We ran r²SCAN+rVV10, under hydrostatic pressure on Ta2SrCl12 (I-42d, tetragonal) and found that its bulk modulus B under hydrostatic conditions is 13 GPa.
We ran r2SCAN on θ-tantalum(III) nitride (remark: without LO-TO splitting) and found that its top zone-centre optical mode is 548 cm-1.
When a 2D sheet of α-zirconium nitride bromide (3-layer stack) is calculated with MACE-MPA-0+D3(BJ) (machine-learned potential), the cleavage energy is 0.22 J/m^2.
When NaAgO (I4/mmm) is calculated with DD-r²SCANH with spin-orbit coupling, the calculated energy band gap is 3.21 eV.